Task: estimate the r2SCAN+rVV10 result for Sr2Pd6Sn in C2/m.
Answer: unit cell volume 356.8 Å³ and number of atoms in the cell 18

Task: estimate the rVV10 result for C3H5AuIN in P21/m.
Answer: unit cell volume 318.1 Å³ and number of atoms in the cell 22

Q: What does r2SCANh give for rhombohedral Bi2Te3 in No. 166?
A: The unit cell volume (hexagonal axes, 15 atoms) is 544.4 Å³.

Q: What does PBEsol give for N3Nb2Zr in No. 164?
A: The unit cell volume is 65.35 Å³ and the number of formula units Z is 1.

Q: What does MACE-MPA-0 (machine-learned potential) give for As2Nb2O9Pb in No. 139?
A: The unit cell volume (Z = 2) is 379.6 Å³.

Task: estimate the r2SCAN+rVV10 result for AsCs2PSi in No. 12.
Answer: unit cell volume 670.6 Å³ and number of formula units Z 4

Task: estimate the PET-OMat-S (machine-learned potential) result for Ge2PtTi6 in No. 189.
Answer: unit cell volume (9 atoms) 149.8 Å³

Task: estimate the PBE result for LaAgCu in P-6m2.
Answer: unit cell volume (Z = 1) 69.52 Å³

Q: What does PET-OMAD-S (machine-learned potential) give for MoP in P-6m2?
A: The unit cell volume (Z = 1) is 28.14 Å³.

Task: estimate the PET-MAD-S 1.6 (machine-learned potential) result for AgInSe4Si in No. 82.
Answer: unit cell volume (Z = 2) 364.0 Å³

Task: estimate the r²SCAN result for NSc2Zn in No. 194.
Answer: unit cell volume 126.6 Å³, number of formula units Z 2 and volume per atom 15.83 Å³

Q: What does SevenNet-0 (machine-learned potential) give for GeO4Si in No. 20?
A: The unit cell volume is 773.7 Å³ and the number of formula units Z is 8.

Task: estimate the PBEsol result for rutile O2Sn in No. 136.
Answer: unit cell volume 73.28 Å³, number of atoms in the cell 6 and volume per atom 12.21 Å³

Task: estimate the r²SCAN result for AlCu2InPt2Ti2 in No. 115.
Answer: unit cell volume (8 atoms) 120.4 Å³

Q: What does MS1 give for AgO2Pd in No. 194?
A: The unit cell volume is 108.3 Å³ and the number of atoms in the cell is 8.

Task: estimate the PBEsol result for Br2Cl4Cs2Pb in No. 139.
Answer: unit cell volume 593.3 Å³, number of atoms in the cell 18 and volume per atom 32.96 Å³